Calculated properties

| Formula | Space group | System | Method | Remark | Result |
|---|---|---|---|---|---|
| monoclinic La₂Mg₃Cu₂ | C2/m, monoclinic | - | DFT-r2SCAN | - | calculated band-gap energy 0.00 eV |
| junction between Ga₀.₀₆₂₅Al₀.₉₃₇₅As and Ga₀.₄₃₇₅In₀.₅₆₂₅P, coherently strained to (001)-oriented GaAs | - | - | HSE06 + SOC | - | conduction band offset ΔEc (positive if lower in Ga0.0625Al0.9375As) -0.057 eV; valence band offset ΔEv (positive if lower in Ga0.4375In0.5625P) -0.076 eV; calculated band gap Eg of Ga0.0625Al0.9375As 1.968 eV; calculated band gap Eg of Ga0.4375In0.5625P 1.835 eV |
| Sr₃BiN(110) (Pm-3m)/HgCdTe₂(112) (P-4m2) [zincblende (110)] | - | - | r2SCAN+rVV10 | - | interfacial work of separation 0.75 J/m^2; shortest film–substrate distance 2.07 Å |
| K2ThSeS2 | C2/m | S vacancy | r2SCAN+rVV10 with HSE06 band edges | further charges may be stable | (+1/+2) double donor level above the valence band 1.97 eV; (+1/+2) double donor level below the conduction band 1.70 eV; (0/+1) donor level above the valence band 3.08 eV; (0/+1) donor level below the conduction band 0.58 eV |
| triclinic ZnGa₃ON₃ | P1, triclinic | aluminum dopant on a zinc site, site 1a at 0.49 0.5 0.5 | DFT-HSE06 | further charges may be stable | (0/+1) donor level above the valence band 2.58 eV; (0/+1) donor level below the conduction band 0.03 eV |
| InAlAs₂(110)–Rh₂Si interface | - | - | r2SCAN with HSE06 band edges | this method failed a lab check: a barrier's change between two contacts on one III–V crystal; this method failed a lab check: a barrier's change between two nitrides or other such compounds on Si or Ge | Ec − EF at the interface 0.386 eV; EF − Ev at the interface 0.974 eV |
| RbMnAcBr6 | P-31c | - | r2SCAN+U+rVV10 | - | nearest-neighbour Mn–Br distance 2.71 Å; nearest-neighbour Ac–Br distance 3.04 Å; nearest-neighbour Rb–Br distance 3.37 Å |
| cubic Ag₇Sn | Fm-3m, cubic | - | DFT-r2SCAN | - | calculated band-gap energy 0.00 eV |